revPBE run on Ti2CN in P4/mmm (remark: doubtful: it includes the strain energy of another functional's geometry) finished: formation energy referenced to the Fm-3m phases of TiC and TiN = -38.02 meV/atom